At the r2SCAN level, Y2MnPt4Al3 in P-4m2 shows a ⟨q_Bader⟩(Y) of 1.82 e, a ⟨q_Bader⟩(Mn) of 0.68 e, a ⟨q_Bader⟩(Pt) of -2.46 e and a ⟨q_Bader⟩(Al) of 1.84 e.
According to r2SCAN, actinium niobium oxide (AcNbO4) in I4_1/a has a ⟨q_Bader⟩(Ac) of 2.38 e, a ⟨q_Bader⟩(Nb) of 2.74 e and a ⟨q_Bader⟩(O) of -1.28 e.
At the r2SCAN level, sodium niobium sulfide (NaNbS2) in P6_3/mmc shows a ⟨q_Bader⟩(Na) of 0.85 e, a ⟨q_Bader⟩(Nb) of 1.53 e and a ⟨q_Bader⟩(S) of -1.19 e.
According to r2SCAN, tetragonal Ru2Si3 has a ⟨q_Bader⟩(Ru) of -0.99 e and a ⟨q_Bader⟩(Si) of 0.66 e.
At the r²SCAN+rVV10 level, rubidium sodium lanthanum chloride (RbNa2LaCl6) in R3 shows a ⟨q_Bader⟩(Rb) of 0.88 e, a ⟨q_Bader⟩(Na) of 0.88 e, a ⟨q_Bader⟩(La) of 2.12 e and a ⟨q_Bader⟩(Cl) of -0.79 e.
At the r²SCAN+rVV10 level, C10H20N4O6 in P2_1/c shows a ⟨q_Bader⟩(C) of 0.86 e, a ⟨q_Bader⟩(H) of 0.21 e, a ⟨q_Bader⟩(O) of -1.26 e and a ⟨q_Bader⟩(N) of -1.30 e.
At the r2SCAN level, Fr2In4O7 in P-31m shows a ⟨q_Bader⟩(Fr) of 0.83 e, a ⟨q_Bader⟩(In) of 1.87 e and a ⟨q_Bader⟩(O) of -1.31 e.
According to r2SCAN, the Au-Zn compound Au5Zn4 in P6_3/mcm has a ⟨q_Bader⟩(Au) of -0.49 e and a ⟨q_Bader⟩(Zn) of 0.61 e.
At the r2SCAN level, Zr5Ge3P in P6_3/mcm shows a ⟨q_Bader⟩(Zr) of 1.31 e, a ⟨q_Bader⟩(Ge) of -1.68 e and a ⟨q_Bader⟩(P) of -1.52 e.
At the r2SCAN level, the Rh-Zn-Al compound Rh6Zn5Al in Cmmm shows a ⟨q_Bader⟩(Rh) of -0.73 e, a ⟨q_Bader⟩(Zn) of 0.46 e and a ⟨q_Bader⟩(Al) of 2.03 e.
At the r²SCAN+rVV10 level, CuMnP2Se6 in C2 shows a ⟨q_Bader⟩(Cu) of 0.56 e, a ⟨q_Bader⟩(Mn) of 1.17 e, a ⟨q_Bader⟩(P) of 0.41 e and a ⟨q_Bader⟩(Se) of -0.42 e.
According to r2SCAN, zirconium platinum aluminum germanide (Zr3PtAl3Ge2) in P-62m has a ⟨q_Bader⟩(Zr) of 1.40 e, a ⟨q_Bader⟩(Pt) of -3.93 e, a ⟨q_Bader⟩(Al) of 1.46 e and a ⟨q_Bader⟩(Ge) of -2.33 e.
According to r2SCAN, the Fe-Rh-Pd compound FeRhPd in I4mm has a ⟨q_Bader⟩(Fe) of 0.73 e, a ⟨q_Bader⟩(Rh) of -0.36 e and a ⟨q_Bader⟩(Pd) of -0.36 e.
At the r²SCAN+U+rVV10 level, CsBaFe2Br8 in P1 shows a ⟨q_Bader⟩(Cs) of 0.87 e, a ⟨q_Bader⟩(Ba) of 1.57 e, a ⟨q_Bader⟩(Fe) of 1.31 e and a ⟨q_Bader⟩(Br) of -0.63 e.
At the r2SCAN level, the Ba-Ag-In compound Ba2Ag3In2 in Cmcm shows a ⟨q_Bader⟩(Ba) of 1.23 e, a ⟨q_Bader⟩(Ag) of -0.70 e and a ⟨q_Bader⟩(In) of -0.17 e.
According to r2SCAN, the Ta-W-Mo compound TaW2Mo in Pmmm has a ⟨q_Bader⟩(Ta) of 0.75 e, a ⟨q_Bader⟩(W) of -0.29 e and a ⟨q_Bader⟩(Mo) of -0.16 e.
At the r2SCAN level, the Hf-Zr-Rh-Bi compound HfZrRh2Bi2 in Pm shows a ⟨q_Bader⟩(Hf) of 1.67 e, a ⟨q_Bader⟩(Zr) of 1.61 e, a ⟨q_Bader⟩(Rh) of -1.35 e and a ⟨q_Bader⟩(Bi) of -0.29 e.
At the r2SCAN level, Sc2MnAl3 in R-3m shows a ⟨q_Bader⟩(Sc) of 1.40 e, a ⟨q_Bader⟩(Mn) of -1.06 e and a ⟨q_Bader⟩(Al) of -0.58 e.
According to r2SCAN, the Zr-Rh-Sn compound Zr2Rh3Sn2 in R3m has a ⟨q_Bader⟩(Zr) of 1.67 e, a ⟨q_Bader⟩(Rh) of -1.18 e and a ⟨q_Bader⟩(Sn) of 0.09 e.
According to r2SCAN, the Ca-Au-Al-Sn compound Ca3AuAl3Sn2 in P-62m has a ⟨q_Bader⟩(Ca) of 1.35 e, a ⟨q_Bader⟩(Au) of -2.69 e, a ⟨q_Bader⟩(Al) of 0.78 e and a ⟨q_Bader⟩(Sn) of -1.85 e.
At the r2SCAN level, barium nickel silver nitride (Ba2NiAgN) in P4/mmm shows a ⟨q_Bader⟩(Ba) of 1.18 e, a ⟨q_Bader⟩(Ni) of 0.00 e, a ⟨q_Bader⟩(Ag) of -0.94 e and a ⟨q_Bader⟩(N) of -1.42 e.
At the r2SCAN level, the Hf-Fe-Ru compound Hf4Fe3Ru in P4/mmm shows a ⟨q_Bader⟩(Hf) of 1.35 e, a ⟨q_Bader⟩(Fe) of -1.26 e and a ⟨q_Bader⟩(Ru) of -1.60 e.
At the r2SCAN level, sodium barium copper sulfide (NaBa2Cu3S5) in C2/m shows a ⟨q_Bader⟩(Na) of 0.85 e, a ⟨q_Bader⟩(Ba) of 1.45 e, a ⟨q_Bader⟩(Cu) of 0.43 e and a ⟨q_Bader⟩(S) of -1.01 e.
At the r²SCAN+rVV10 level, C12H9ClN4OS in P-1 shows a ⟨q_Bader⟩(C) of 0.41 e, a ⟨q_Bader⟩(H) of 0.19 e, a ⟨q_Bader⟩(O) of -1.19 e, a ⟨q_Bader⟩(N) of -1.31 e, a ⟨q_Bader⟩(S) of 0.09 e and a ⟨q_Bader⟩(Cl) of -0.25 e.
At the r2SCAN level, the Y-Pt-In compound YPt2In in Amm2 shows a ⟨q_Bader⟩(Y) of 1.81 e, a ⟨q_Bader⟩(Pt) of -1.24 e and a ⟨q_Bader⟩(In) of 0.67 e.
At the r²SCAN+rVV10 level, La3PI3 in I4_132 shows a ⟨q_Bader⟩(La) of 1.46 e, a ⟨q_Bader⟩(P) of -2.07 e and a ⟨q_Bader⟩(I) of -0.77 e.
According to r2SCAN, Ba3CaP2N6 in P-3m1 has a ⟨q_Bader⟩(Ba) of 1.50 e, a ⟨q_Bader⟩(Ca) of 1.56 e, a ⟨q_Bader⟩(P) of 3.12 e and a ⟨q_Bader⟩(N) of -2.05 e.
According to r2SCAN, Zr3Rh7Si4 in C2/m has a ⟨q_Bader⟩(Zr) of 1.76 e, a ⟨q_Bader⟩(Rh) of -0.98 e and a ⟨q_Bader⟩(Si) of 0.40 e.
At the r2SCAN level, the Ca-Ag-Zn compound Ca2Ag5Zn5 in Pmmm shows a ⟨q_Bader⟩(Ca) of 1.42 e, a ⟨q_Bader⟩(Ag) of -0.52 e and a ⟨q_Bader⟩(Zn) of -0.05 e.
According to r2SCAN, HfGeAs in P4/nmm has a ⟨q_Bader⟩(Hf) of 1.69 e, a ⟨q_Bader⟩(Ge) of -0.57 e and a ⟨q_Bader⟩(As) of -1.11 e.
At the r²SCAN+rVV10 level, Na2LiIBr6 in P1 shows a ⟨q_Bader⟩(Na) of 0.88 e, a ⟨q_Bader⟩(Li) of 0.91 e, a ⟨q_Bader⟩(I) of 0.79 e and a ⟨q_Bader⟩(Br) of -0.58 e.
According to r2SCAN, the Mg-Cu-Ga compound MgCuGa2 in R3m has a ⟨q_Bader⟩(Mg) of 1.57 e, a ⟨q_Bader⟩(Cu) of -0.73 e and a ⟨q_Bader⟩(Ga) of -0.42 e.